With r²SCAN+rVV10, we obtain for Ca2MnSb2 [#36] a bulk modulus B of 40 GPa.
Calculations on Ag3SnSr2 [#26] with r2SCAN meta-GGA yield a spectral width of the hyperbolic regime of 0.00 eV and a mean imaginary dielectric constant ε₂ due to interband transitions at wavelengths of 800 to 2500 nm of 28.